DFT results

We ran r2SCAN+U on the (0001) surface of CoTiO3 [R-3] (on: cation) and found that its adsorption energy of CO on a metal or metalloid ion is -0.87 eV, its adsorption energy of H2O on a metal or metalloid ion is -0.94 eV and its adsorption energy of CO on a metal or metalloid ion less that of H2O is 0.07 eV.

We ran r2SCAN meta-GGA on trigonal IrScYO6 [P-31c] (T/K = 300) and found that its lattice thermal conductivity within one 100 nm grain (a) is 4.7 W/(m K), its lattice thermal conductivity within one 100 nm grain (b) is 4.7 W/(m K) and its lattice thermal conductivity within one 100 nm grain (c) is 3.9 W/(m K).